Calculated properties

DFT (LDA) run on IrNiSi₂ (space group Pmn2₁, orthorhombic) finished: volume of the unit cell = 103.9 Å³, number of formula units Z = 2
HISS run on BeHg3S2Te2 (space group R3m) finished: volume of the unit cell (hexagonal axes) = 641.4 Å³, number of formula units Z = 3
DFT-PBEsol run on cubic PbTiO3 (space group Pm-3m) finished: volume of the unit cell = 60.09 Å³, number of formula units Z = 1
DFT-PBEsol run on NaSbTe₂ (space group C2/m, monoclinic) (remark: doubtful: it relaxed to a cell whose proportions differ from the given one's by over 8%) finished: volume of the unit cell (8 atoms) = 247.0 Å³
DFT (r2SCAN) run on Rb₂Pt₃NpO₁₂ (space group R-3m, rhombohedral) finished: volume of the unit cell (hexagonal axes, 54 atoms) = 817.6 Å³, volume per atom = 15.14 Å³
r²SCAN+rVV10 run on Fe₄Ni₃ (space group P-1, triclinic) finished: volume of the unit cell (14 atoms) = 156.7 Å³
DFT (r2SCAN) run on Mg5Cu4Zn (space group P4/mmm) finished: volume of the unit cell = 155.9 Å³, number of atoms in the cell = 10
SevenNet-l3i5 (machine-learned potential) run on Pb₂GeSn (space group P3m1, trigonal) finished: volume of the unit cell = 140.1 Å³, number of formula units Z = 1
DFT (r2SCAN) run on TlLa₂CuSe₄ (space group Cmcm, orthorhombic) finished: volume of the unit cell = 924.8 Å³, number of atoms in the cell = 32
OFR2 run on chalcopyrite cadmium tin arsenide finished: volume of the unit cell = 445.8 Å³, number of formula units Z = 4
DFT-PBE run on LuCoFeO4 (space group R3m) finished: volume of the unit cell (hexagonal axes, 21 atoms) = 256.4 Å³
N12 run on antiperovskite Sr₃SnO (space group Pm-3m, cubic) finished: volume of the unit cell (5 atoms) = 132.5 Å³
DFT (r2SCAN) run on NaMnNi₂P₂ (space group P-3m1, trigonal) finished: volume of the unit cell (6 atoms) = 89.34 Å³
HSE12 run on Sr₂Pd₂Ag (space group C2/c, monoclinic) finished: volume of the unit cell (Z = 4) = 499.1 Å³
revPBE run on PbSnAsBi (space group R3m, rhombohedral) finished: volume of the unit cell (hexagonal axes, 12 atoms) = 452.5 Å³
DFT-PBEsol run on CdMnTe₂ (space group Pmm2, orthorhombic) (remark: not the ground state) finished: volume of the unit cell = 386.6 Å³, number of atoms in the cell = 12, volume per atom = 32.22 Å³
DFT-PBEsol run on RuCuAl4 (space group C2/m) finished: volume of the unit cell (12 atoms) = 166.0 Å³, volume per atom = 13.83 Å³
DFT (r2SCAN) run on La2CdO4 (space group Pnma) finished: volume of the unit cell = 514.1 Å³, number of atoms in the cell = 28
GFN1-xTB (tight binding) run on ZrTi3O8 (space group C2/m) finished: volume of the unit cell = 234.5 Å³, number of formula units Z = 2
DFT (r2SCAN) run on SrPdS2O (space group Cmcm) finished: volume of the unit cell (20 atoms) = 374.4 Å³
rVV10 run on ordered Sn₀.₅Si₀.₅STe (space group P2₁, monoclinic) finished: volume of the unit cell (12 atoms) = 381.1 Å³
DFT (r2SCAN) run on BaMg₃Cd₂ (space group P6/mmm, hexagonal) finished: volume of the unit cell = 165.8 Å³, number of atoms in the cell = 6
hybrid DFT (HSE06) run on BNbO4 (space group I-4) finished: volume of the unit cell = 216.6 Å³, number of atoms in the cell = 12
DFT-PBEsol run on Ti4MoGeSi2 (space group Imm2) finished: volume of the unit cell (16 atoms) = 235.8 Å³, volume per atom = 14.74 Å³